First-principles data

DFT-r2SCAN run on NaGaSi2O6 in C2/c finished: isochoric heat capacity (50 K) = 15 J/(mol K), isochoric heat capacity (100 K) = 58 J/(mol K), isochoric heat capacity (200 K) = 125 J/(mol K), isochoric heat capacity (298 K) = 165 J/(mol K), isochoric heat capacity (600 K) = 218 J/(mol K), isochoric heat capacity (1000 K) = 237 J/(mol K)